Computed values

formula & symmetry & case & functional & remark & result & measured \\
\hline
RuCuCsF$_{6}$ & C2/c & - & HSE & - & size of the largest magnetic moment inside any copper atomic sphere 0.83 μB; size of the largest magnetic moment inside any ruthenium atomic sphere 0.65 μB & - \\
Nb5MoRu2 & I4/mmm & - & r²SCAN & - & ⟨ε$_{2}$^inter⟩ (800–2500 nm) 54 & - \\
ZnLi$_{2}$Ge & F-43m & - & optB88-vdW & - & formation energy from the elements -0.36 eV per atom & - \\
Cs2SF4Cl2 & I4/m & on the lattice of Cs2SeF4Cl2 & GGA-PBEsol & - & frequency of the lowest Γ-point optical mode (negative values denote imaginary frequencies) 25.74 cm⁻¹; orientationally averaged electronic relative permittivity ε$_{r}$,∞ 2.462; isotropically averaged refractive index n(λ → ∞) 1.569; birefringence Δn (n$_{e}$ − n$_{o}$) 0.187 & - \\
IrY$_{2}$Ge & P2$_{1}$/m & - & r²SCAN & - & width of the hyperbolic frequency range 0.00 eV; ⟨ε$_{2}$^inter⟩ (800–2500 nm) 34 & - \\
epsilon-FeSi & - & -1.5% axial strain in the [110] direction & PBEsol+DMFT & - & max. long-lived d moment (PM state) 0.274 μB; max. d-shell μ$_{inst}$ 1.606 μB & - \\
ZnHfF6 & Fm-3m & holes & HSE06 + SOC & - & peak τ-scaled power factor σS²/τ at 300 K 45 ×10¹⁰ W/(m K² s); peak τ-scaled power factor σS²/τ at 600 K 80 ×10¹⁰ W/(m K² s); peak τ-scaled power factor σS²/τ at 900 K 99 ×10¹⁰ W/(m K² s) & - \\
h-MgO & P63/mmc & +1.5% biaxial strain in the (11-20) plane & HSE & - & calculated minimum direct band gap 4.939 eV; energy relative to the unstrained structure 3.129 meV/atom; average in-plane stress (tensile positive) 3.047 GPa & unstrained MgO (rock-salt, Fm-3m): band gap = 8.0 eV (approximate value) \\
La5SnBi4 & I4/m & - & r2SCAN+rVV10 & - & ⟨ε$_{2}$^inter⟩ (800–2500 nm) 13 & - \\
ZnNi9O10 & P-1 & - & r2SCAN+U shifted to the HSE06 gap & - & refractive index in the long-wavelength limit 2.17; ε$_{∞}$ 4.73; n(589 nm) 2.24; optical birefringence (λ → ∞) 0.002; birefringence Δn at 589 nm 0.002; Abbe number 25 & - \\
Bi2GeO5 & Cmc21 & - & GW (G0W0 from r2SCAN) & - & calculated minimum direct band gap 4.26 eV; quasiparticle renormalization factor Z at the VBM 0.77; Z(CBM) 0.83; calculated E$_{g}$ (with SOC) 3.89 eV; calculated E$_{g}$^dir (with SOC) 4.05 eV & Bi2GeO5 (orthorhombic, Cmc21): optical gap = 3.35 eV (powder, nanostructure, from absorption edge near 370 nm, nanosheet microflowers, UV-vis diffuse reflectance) \\
Sn$_{3}$Rh$_{9}$Y$_{3}$P$_{2}$ & P-62m & - & r²SCAN & - & Y-site V$_{zz}$ -1.10 ×10²¹ V/m²; EFG asymmetry parameter η at the Y site 0.79; Sn-site V$_{zz}$ 1.96 ×10²¹ V/m²; EFG asymmetry parameter η at the Sn site 0.53; P-site V$_{zz}$ -1.16 ×10²¹ V/m²; EFG asymmetry parameter η at the P site 0.00 & - \\
PaBi$_{3}$Tl$_{3}$Se$_{8}$ & R-3m & - & r2SCAN+rVV10 & - & mean Bader atomic volume of thallium 31.2 Å^3; mean Bader atomic volume of bismuth 23.9 Å^3; mean Bader atomic volume of protactinium 21.6 Å^3; mean Bader atomic volume of selenium 34.1 Å^3 & - \\
KCmTe2 & R-3m & - & r2SCAN+rVV10 & - & formation energy from the elements -1.57 eV per atom & - \\
BaH$_{2}$ & Pnma & T = 300 K & r²SCAN & - & cubic force at classical thermal amplitudes (% of harmonic) 22; 100 × τ$_{4ph}$⁻¹/τ$_{total}$⁻¹ for heat-carrying modes 7; percentage contribution of tunneling to thermal conductivity 4 & - \\
IrCo$_{2}$Br$_{8}$ & P-1 & - & r2SCAN+U+rVV10 & - & site-resolved magnetic moment (Ir) 0.45 μB & - \\
CoCuAs$_{2}$O$_{7}$ & P1 & - & r2SCAN+U & - & shortest As–O bond length 1.63 angstrom; shortest Cu–O bond length 1.96 angstrom; shortest Co–O bond length 1.99 angstrom & - \\
Pt$_{2}$Pd$_{2}$Ta$_{3}$ & Cmmm & - & r²SCAN & - & product of resistivity and electron mean free path along the least favourable axis 34.9 ×10⁻¹⁶ Ω m² & - \\
PuYO$_{5}$ & C2/c & - & r2SCAN shifted to the HSE06 gap & - & lowest photon energy with direct absorption coefficient α$_{dir}$ ≥ 1 μm⁻¹ 3.20 eV; calculated absorption onset relative to the band gap 0.19 eV; lowest photon energy with direct absorption coefficient α$_{dir}$ ≥ 10 μm⁻¹ 3.33 eV; α$_{dir}$(589 nm) 0.00 per μm; ideal PCE at 0.5 μm absorber thickness (direct transitions only) 3.0 % & - \\
Pd$_{2}$YGe$_{2}$ & I4/mmm & uniaxial ε_[100] = +1%, ε$_{⊥}$ = 0 & r²SCAN & - & mean distance to the closest neighbouring atom 2.625 angstrom; minimum first-shell distance around Y 3.251 angstrom; d$_{max}$ from Y to its first coordination shell 3.324 angstrom & - \\
Hf$_{2}$TeS$_{6}$ & C2/m & - & r2SCAN + SOC & The undoped crystal's own electrons and holes change the coefficient by 10 μV/K or more up to 10¹⁸ per cm³ at 900 K, and the second set's often at heavier doping and lower temperature too. Those values hang on the gap, and on giving electrons and holes the same relaxation time. r2SCAN usually makes a gap too narrow. HSE06 gives these bands a gap of 1.75 eV & σ/τ in the direction of maximum conductivity at zero doping and T = 900 K 0.0054 ×10¹⁸ per Ω m s; undoped σ/τ along the second-best conducting axis at 900 K 0.0027 ×10¹⁸ per Ω m s; undoped σ/τ along the least conducting axis at 900 K 0.00063 ×10¹⁸ per Ω m s & - \\
Zn$_{2}$IrRh$_{3}$ & P4/mmm & - & r²SCAN & - & C11 384 GPa; C12 125 GPa; C13 203 GPa; C33 228 GPa; C44 141 GPa; C66 110 GPa & - \\
Ni$_{9}$MgSb$_{2}$ & P4/mmm & - & r²SCAN & - & orbital-resolved DOS at E$_{F}$ for Ni 3d (eV⁻¹ per Ni atom) 0.56; orbital-resolved DOS at E$_{F}$ for Sb 5s (eV⁻¹ per Sb atom) 0.006; orbital-resolved DOS at E$_{F}$ for Sb 5p (eV⁻¹ per Sb atom) 0.17 & - \\
Hf2Rh5Sn & Pbam & - & r²SCAN & - & V/N 15.8 Å³ per atom & - \\